Cu2GeTe3 (space group Fdd2) was studied in PET-OMAD-S (machine-learned potential), where its cell volume V equals 2535 Å³, its number of formula units Z equals 16 and its volume per atom equals 26.41 Å³. Within PET-MAD-S 1.6 (machine-learned potential), InGaAlAs3 (space group P3m1) is found to have a conventional cell volume of 148.2 Å³ and a number of formula units Z of 1. Within SevenNet-l3i5 (machine-learned potential), Heusler AuCuZn2 (space group Fm-3m) is found to have a volume of the unit cell of 236.4 Å³ and a number of atoms in the cell of 16. hexagonal Nb-Ni compound Nb4Ni3 (space group P6/mmm, hexagonal) was studied in DFT (LDA), where its conventional cell volume equals 97.97 Å³ and its number of atoms in the cell equals 7.